We ran r2SCAN meta-GGA on As on B's site next to Si on B's site in cubic BAs [F-43m] and found that its transition level above valence band (+3/+2) is 0.07 eV, its transition level above valence band (+2/+1) is 0.55 eV, its transition level above valence band (+1/0) is 1.08 eV and its transition level above valence band (0/-1) is 1.28 eV.

We ran r2SCAN+rVV10 with HSE06 band edges on a missing sulfur atom (V_S) in RbPaS3 [Pm-3m] (remark: further charges may be stable) and found that its transition level above valence band (+2/+1) is 1.12 eV and its transition level below conduction band (+2/+1) is 1.01 eV.

We ran r2SCAN meta-GGA on CaTaO2N [Pmc21] and found that its hole mass (along c) is 0.36 m_e, its hole mass (along b) is 13 m_e and its hole mass (along a) is 25 m_e.

We ran HSE06 hybrid DFT on the (010) surface of RuCo5Al6 [Cmmm] (12.1 Å film) and found that its computed band gap is 0.0 eV.

When holes in Pb2ZrTiO6 [Cm] is calculated with HSE06+SOC, the highest power factor over relaxation time (with a coefficient of at least 100 microvolt per K, 300 K) is 3.6 ×10¹⁰ W/(m K² s) and the highest power factor over relaxation time (with a coefficient of at least 100 microvolt per K, 600 K) is 32 ×10¹⁰ W/(m K² s).

When Mg2Rh5AuB2 [P4/mbm] is calculated with r2SCAN meta-GGA, the field gradient Vzz (Mg) is -0.33 ×10²¹ V/m², the quadrupole coupling size (Mg) is 1.61 MHz, the highest NQR line (Mg) is 0.477 MHz and the field gradient Vzz (B) is 0.61 ×10²¹ V/m².

We ran DFT (PBEsol) on ordered Hf0.5Zr0.5O2 [P-421m] and found that its lowest optical phonon at the zone centre (negative if imaginary) is 89.59 cm⁻¹, its mean lattice thermal conductivity at 300 K is 14.72 W/(m K), its lattice thermal conductivity across the c axis at 300 K is 13.27 W/(m K), its lattice thermal conductivity along the c axis at 300 K is 17.64 W/(m K) and its mean lattice thermal conductivity at 300 K with a single isotope of each element is 14.83 W/(m K).

When MnNi4Pt4 [I4/mmm] is calculated with r2SCAN meta-GGA, the reflectance (450 nm) is 60 %, the reflectance (550 nm) is 61 %, the reflectance (633 nm) is 65 % and the reflectance (650 nm) is 66 %.

We ran r2SCAN+DMFT at 600 K with a fixed double counting on CrMnB2 [Amm2] and found that its magnetic ions' share of the states at the poorer edge of the gap by DMFT, taken as 0 if there is no gap or a wide band sets it is 0.00 %.

We ran r2SCAN meta-GGA on Y6SbTe3S2 [C2/m] and found that its density of states within about 0.4 eV of the Fermi level is 0.405 states/eV per atom.

We ran r2SCAN meta-GGA on Ca3Ni4Ga4 [I-43m] and found that its phonon-limited resistivity at 300 K is 35 μΩ cm.

We ran r2SCAN+rVV10 on a MgBr2(0001)/CdTe(100) junction, fit 2 and found that its work of separation is 0.180 J/m², its shortest distance across is 3.39 Å and its interface dipole is -0.299 eV.